Computed values

cubic Hf1 V4 Zr1 (space group F-43m, cubic)
functional: DFT-r2SCAN
conventional cell volume: 390.5 Å³
number of formula units Z: 4
volume per atom: 16.27 Å³

monoclinic O3 Sn1 Ta1 (space group C2, monoclinic)
functional: DFT-PBEsol
conventional cell volume: 334.2 Å³
number of atoms in the cell: 20
volume per atom: 16.71 Å³

D019 WIr3 (space group P63/mmc)
functional: DFT-r2SCAN
conventional cell volume: 115.6 Å³
number of atoms in the cell: 8
volume per atom: 14.44 Å³

monoclinic Ba1 Cu2 O3 (space group C2/c, monoclinic)
functional: DFT-r2SCAN
conventional cell volume (24 atoms): 356.2 Å³
volume per atom: 14.84 Å³

cubic CaTiO3 (space group Pm-3m, cubic)
functional: PW91
conventional cell volume: 58.38 Å³
number of formula units Z: 1
volume per atom: 11.68 Å³

wurtzite InAs (space group P63mc)
functional: DFT (LDA)
conventional cell volume (4 atoms): 110.6 Å³

triclinic Al3 As6 Ga2 In1 (space group P1, triclinic)
functional: MACE-MPA-0 (machine-learned potential)
conventional cell volume: 293.0 Å³
number of formula units Z: 1

orthorhombic Al1 Cu2 Sn3 (space group Fmm2, orthorhombic)
functional: r2SCAN+SOC
conventional cell volume (Z = 4): 459.1 Å³

tetragonal Au2 Dy2 In1 (space group P4/mbm, tetragonal)
functional: DFT-r2SCAN
conventional cell volume: 231.2 Å³
number of formula units Z: 2

monoclinic Be1 Cs2 I4 (space group C2/m, monoclinic)
functional: r2SCAN+rVV10
conventional cell volume (28 atoms): 1221 Å³
volume per atom: 43.61 Å³

orthorhombic Pu1 Si1 (space group Pnma, orthorhombic)
functional: DFT-r2SCAN
conventional cell volume (8 atoms): 177.2 Å³

triclinic Cd8 Hf6 Mn7 (space group P-1, triclinic)
functional: DFT-r2SCAN
conventional cell volume: 393.8 Å³
number of formula units Z: 1
volume per atom: 18.75 Å³

ZnCdBr4 (space group P2221)
functional: optB88-vdW
conventional cell volume: 377.3 Å³
number of atoms in the cell: 12

In2NP (space group Cm)
functional: PET-OMat-S (machine-learned potential)
conventional cell volume (Z = 6): 498.5 Å³
volume per atom: 20.77 Å³

tetragonal BaFe2As2
functional: SevenNet-l3i5 (machine-learned potential)
conventional cell volume (10 atoms): 200.7 Å³

ZnSiAsP (space group I212121)
functional: HSEsol
conventional cell volume (16 atoms): 317.4 Å³
volume per atom: 19.84 Å³

trigonal Be5 O6 Zn1 (space group P31m, trigonal)
functional: DFT-r2SCAN
conventional cell volume (12 atoms): 90.55 Å³

cubic Be1 F3 Hg1 (space group Pm-3m, cubic)
functional: DFT-PBEsol
conventional cell volume: 52.73 Å³
number of atoms in the cell: 5

rhombohedral C2 Hf1 Ta1 (space group R-3m, rhombohedral)
functional: DFT-r2SCAN
conventional cell volume (hexagonal axes): 140.6 Å³
number of formula units Z: 3
volume per atom: 11.72 Å³

trigonal Pt1 S4 Sn1 (space group P3m1, trigonal)
functional: PET-OMAD-S+D3(BJ) (machine-learned potential)
remark: doubtful: it relaxed to a cell whose proportions differ from the given one's by over 8%
conventional cell volume (6 atoms): 113.3 Å³
volume per atom: 18.88 Å³

trigonal Ge2 In1 Mg1 Y1 (space group P3m1, trigonal)
functional: DFT-r2SCAN
conventional cell volume: 116.8 Å³
number of formula units Z: 1

orthorhombic B10 Fe1 La2 (space group Pbam, orthorhombic)
functional: DFT-r2SCAN
conventional cell volume: 273.3 Å³
number of formula units Z: 2

cubic As1 Pd1 Ru1 (space group F-43m, cubic)
functional: DFT-r2SCAN
conventional cell volume (Z = 4): 189.8 Å³

hexagonal Fe3 Ge2 Y1 (space group P6/mmm, hexagonal)
functional: DFT-r2SCAN
conventional cell volume: 92.58 Å³
number of formula units Z: 1